Simulation summary

Calculations on AgAuO12Ti4Y2 in Pm with MACE-MPA-0 (machine-learned potential) yield a cell volume V (20 atoms) of 244.0 Å³.
With TM, we obtain for Al3Fe2Ni in P4/mmm a volume of the conventional unit cell of 69.00 Å³ and a number of formula units Z of 1.
Calculations on Ba2CaB2Se6 in C2/m with PET-OMAD-S (machine-learned potential) yield a unit-cell volume of 584.0 Å³ and a number of formula units Z of 2.
With RPBE, we obtain for antiferroelectric orthorhombic sodium niobate in Pbcm a cell volume of 510.0 Å³, a number of formula units Z of 8 and a volume per atom of 12.75 Å³.
Calculations on AgHfSc in C2/m with r²SCAN yield a volume of the conventional unit cell (12 atoms) of 249.5 Å³.
With BEEF-vdW, we obtain for Hf3Sn in Cmcm a unit cell volume of 348.6 Å³, a number of atoms in the cell of 16 and a volume per atom of 21.79 Å³.
With vdW-DF3-opt1, we obtain for strontium chloride in P63/mmc a volume of the conventional unit cell of 143.3 Å³, a number of atoms in the cell of 6 and a volume per atom of 23.88 Å³.
Calculations on As3MnNi4Y2 in P-4m2 with MACE-MPA-0 (machine-learned potential) yield a unit cell volume of 159.1 Å³ and a number of formula units Z of 1.
With rev-vdW-DF2, we obtain for Bi2S2Se in R3m a unit cell volume (hexagonal axes) of 404.5 Å³, a number of formula units Z of 3 and a volume per atom of 26.97 Å³.
Calculations on AgAl in R-3m with GGA-PBE yield a cell volume (hexagonal axes) of 101.8 Å³, a number of atoms in the cell of 6 and a volume per atom of 16.97 Å³.
With GGA-PBE, we obtain for V3Ga2B4 in P-3m1 a volume of the conventional unit cell (9 atoms) of 95.67 Å³.
With HSE06, we obtain for F6Mn2Sr in C2/m (remark: not the ground state) a unit cell volume of 288.4 Å³ and a number of atoms in the cell of 18.
With r²SCAN, we obtain for Ba2Cu2Hg in R-3m a cell volume V (hexagonal axes) of 467.7 Å³ and a number of atoms in the cell of 15.
With LDA, we obtain for chalcopyrite magnesium germanium arsenide a unit-cell volume (16 atoms) of 382.7 Å³.
With r²SCAN, we obtain for Ce8S17Ti in C2/m a cell volume V of 1194 Å³, a number of formula units Z of 2 and a volume per atom of 22.97 Å³.
Calculations on ZrOTe in P4/nmm with HSE06+D3 yield a cell volume of 110.6 Å³, a number of formula units Z of 2 and a volume per atom of 18.44 Å³.
With GGA-PBE, we obtain for La3Ti2N3O4 in Immm a unit cell volume (Z = 2) of 323.4 Å³.
Calculations on Ir2MgNb2 in P4/mbm with PET-OMat-S (machine-learned potential) yield a unit cell volume of 176.4 Å³, a number of atoms in the cell of 10 and a volume per atom of 17.64 Å³.
Calculations on Au2Mn in I4/mmm with r²SCAN yield a unit-cell volume (6 atoms) of 100.4 Å³.
Calculations on Hg3Mn3Se2Te4 in P3m1 with GGA-PBEsol yield a volume of the conventional unit cell of 367.6 Å³, a number of atoms in the cell of 12 and a volume per atom of 30.64 Å³.
Calculations on InMgSc2 in Fm-3m with PET-OMAD-S (machine-learned potential) yield a conventional cell volume (16 atoms) of 347.5 Å³.
With r²SCAN, we obtain for CuGeAsS in Pmn21 a unit-cell volume (Z = 2) of 160.4 Å³.
With GGA-PBEsol, we obtain for HgTe in P3221 a cell volume (Z = 3) of 179.3 Å³.
With r2SCAN0, we obtain for layered antiperovskite Br3Li7O2 a volume of the unit cell of 328.8 Å³ and a number of formula units Z of 2.
With GFN1-xTB (tight binding), we obtain for AlGa3In4N8 in P-4 a volume of the conventional unit cell of 236.5 Å³ and a number of formula units Z of 1.
Calculations on Hg2O16SSm2W3 in P1 with r2SCAN+rVV10 yield a unit cell volume of 370.3 Å³ and a number of formula units Z of 1.
Calculations on Ca2ClF3 in R3m with GGA-PBE yield a unit-cell volume (hexagonal axes) of 312.8 Å³ and a number of atoms in the cell of 18.
Calculations on CuGaGeS4 in I-4 with r²SCAN yield a unit cell volume of 282.1 Å³ and a number of atoms in the cell of 14.
Calculations on Al3Ru2 in I4/mmm with r²SCAN yield a unit-cell volume of 135.2 Å³ and a number of atoms in the cell of 10.
With BEEF-vdW, we obtain for SiSe in F-43m a volume of the conventional unit cell of 236.3 Å³, a number of formula units Z of 4 and a volume per atom of 29.54 Å³.
With r²SCAN, we obtain for AlInSe3SrTe in Aem2 a cell volume V of 861.2 Å³, a number of formula units Z of 4 and a volume per atom of 30.76 Å³.
With GGA-PBEsol, we obtain for Br6GaLuRb2 in R-3 a cell volume V (hexagonal axes) of 1046 Å³, a number of formula units Z of 3 and a volume per atom of 34.87 Å³.